Computed values

1. ordered Cd0.2Zn0.8Te (space group #156): AMSET without the carriers' screening of phonons (r2SCAN's bands fitted to HSE06's, with spin-orbit coupling) relative contribution of polar optical phonons to electron scattering in the pure crystal at 600 K 94 %, thermoelectric power factor (PF) anisotropy ratio, best/worst axis, with electron doping optimised for the best axis (AMSET, T = 600 K) 36.6, AMSET-calculated best-axis power factor (PF) at 600 K, maximized over electron concentration 7.4 μW/(cm K²), electrical conductivity σ calculated with AMSET for 10¹⁹ cm⁻³ electron doping at 600 K 185 S/cm, electron mobility at n = 10¹⁹ cm⁻³ and 600 K (AMSET) 116 cm²/(V s)
2. Na2AuP (space group #15): AMSET without the carriers' screening of phonons (r2SCAN's bands fitted to HSE06's, with spin-orbit coupling) relative contribution of polar optical phonons to electron scattering in the pure crystal at 600 K 97 %, thermoelectric power factor (PF) anisotropy ratio, best/worst axis, with electron doping optimised for the best axis (AMSET, T = 600 K) 2.6, AMSET-calculated best-axis power factor (PF) at 600 K, maximized over electron concentration 6.1 μW/(cm K²), electrical conductivity σ calculated with AMSET for 10¹⁹ cm⁻³ electron doping at 600 K 34 S/cm, electron mobility at n = 10¹⁹ cm⁻³ and 600 K (AMSET) 21 cm²/(V s)